First-principles data

Calculations on Pt2Ga (Pnma) with r²SCAN yield a ρλ product along the least favorable axis of 26.7 ×10⁻¹⁶ Ω m².

With r²SCAN, we obtain for CePdCuGe2 (I-4m2) a ρλ product along the least favorable axis of 20.2 ×10⁻¹⁶ Ω m².

Calculations on Ca₃Pd₃Sn (Cmcm) with r²SCAN yield a ρλ product along the least favorable axis of 36.8 ×10⁻¹⁶ Ω m².

Calculations on CaN₄ScZr₂ (Imma) with r²SCAN yield a ρλ product along the least favorable axis of 19.9 ×10⁻¹⁶ Ω m².